Computed values

crystal, space group, case, functional, average oxygen 1s core-electron binding energy (CEBE) by core-hole r2SCAN+U [eV]
triclinic Cu3Mo2O9, P-1, element: O, "r2SCAN+U, with a core hole and no reference", 528.66